crystal, symmetry, theory, result
Sr2AsF, "Pmmn, no. 59", the RPA on formation and cohesion (on PBEsol's orbitals), RPA atomization energy per atom 3.90 eV/atom
NaAgBi, "P-6m2, no. 187", the RPA on formation and cohesion (on PBEsol's orbitals), RPA atomization energy per atom 2.28 eV/atom; ACFDT-RPA formation energy -0.21 eV/atom
KSnSb, "P6_3mc, no. 186", the RPA on formation and cohesion (on PBEsol's orbitals), RPA atomization energy per atom 2.61 eV/atom
Li2AgSn2, I41/amd, the RPA on formation and cohesion (on PBEsol's orbitals), RPA atomization energy per atom 2.69 eV/atom
LiScZr2O6, Pmn21, the RPA on formation and cohesion (on PBEsol's orbitals), RPA atomization energy per atom 6.59 eV/atom